Computed values

* Au4CuGa2Zn [P4/mmm]: rMS-RPBEl unit cell volume (8 atoms) 125.1 Å³
* MgLi2SiSe4 [I-42m]: GGA-PBEsol unit-cell volume (16 atoms) 369.6 Å³, volume per atom 23.10 Å³
* SrAg4In [F-43m]: PET-OMat-S (machine-learned potential) conventional cell volume 532.6 Å³, number of atoms in the cell 24
* NaBiS2 [I41/amd]: MACE-MPA-0 (machine-learned potential) cell volume V (16 atoms) 384.2 Å³
* Ag2C4KN4Na [P2/m]: GAM unit cell volume (12 atoms) 262.4 Å³
* As2NiPdZn2 [P-4m2]: HSE unit cell volume (6 atoms) 96.73 Å³
* white tin (Sn): GGA-PBEsol volume of the unit cell (4 atoms) 106.7 Å³, volume per atom 26.69 Å³
* α-quartz GeO2 [P3121]: GGA-PBE unit cell volume (Z = 3) 129.4 Å³
* Pt3V [P6_3/mmc]: MACE-MPA-0 (machine-learned potential) volume of the unit cell 119.3 Å³, number of formula units Z 2
* Ge2Sn3 [Imm2]: PET-OMAD-S (machine-learned potential) volume of the unit cell 591.6 Å³, number of formula units Z 4
* AgGaPtZn [P4mm]: vdW-DF3-opt2 unit-cell volume (4 atoms) 63.89 Å³
* AlBGa2N3Sb [Pm]: r²SCAN cell volume 103.6 Å³, number of formula units Z 1